Compound	Symmetry	Method	Remark	Result
Fe4Pt3Pd intermetallic	Pmmm	HSE06	-	unit cell volume (8 atoms) 113.9 Å³; volume per atom 14.24 Å³
tantalum niobium nitride Ta3Nb5N12	Pm	r2SCAN	-	unit-cell volume 200.1 Å³; number of formula units Z 1
β-Ba2TiO4	-	HSEsol	-	cell volume (Z = 4) 481.6 Å³
NaBiSn2O6	Cmm2	MACE-MPA-0 (machine-learned potential)	doubtful	unit cell volume (20 atoms) 280.3 Å³; volume per atom 14.02 Å³
C11H12F2O4	C2	r2SCAN+rVV10	-	unit cell volume (Z = 4) 1013 Å³
C49 TiSi2	-	r2SCAN	-	unit cell volume (12 atoms) 169.9 Å³
Al7P2As3Sb2	R3m	r2SCAN	-	unit-cell volume (hexagonal axes, Z = 3) 1005 Å³
AgTaO3	Pm-3m	PBE	-	volume of the unit cell (Z = 1) 63.77 Å³
zirconium molybdenum cobalt silicide Zr3Mo2Co2Si2	P2_1	r2SCAN	-	unit cell volume (Z = 8) 1164 Å³
NbPtSSe3	P3m1	LDA	-	volume of the unit cell (Z = 1) 119.8 Å³; volume per atom 19.97 Å³
lithium yttrium rhodium arsenide LiYRhAs	F-43m	LDA	-	conventional cell volume 250.2 Å³; number of formula units Z 4
Sb4O2S2TeSe	Cm	rVV10	-	unit cell volume 497.8 Å³; number of formula units Z 2
CdZnSeTe	P3m1	PBE	-	volume of the conventional unit cell 117.8 Å³; number of atoms in the cell 4
YMg11Au intermetallic	C2/m	r2SCAN	-	cell volume V (Z = 2) 581.1 Å³; volume per atom 22.35 Å³
VPd2Cd	Cmmm	r2SCAN	-	unit-cell volume 122.9 Å³; number of atoms in the cell 8
silver copper bromide AgCuBr6	P312	r2SCAN	-	unit cell volume (8 atoms) 204.5 Å³; volume per atom 25.56 Å³